Computed values

r²SCAN+rVV10 run on full-Heusler Fe2TiSi finished: theoretical E_P at the smallest direct gap = 1.05 eV
DFT (r2SCAN) run on Zr4AuC2S in P-6m2 finished: magnetization M = 0.10 μB/atom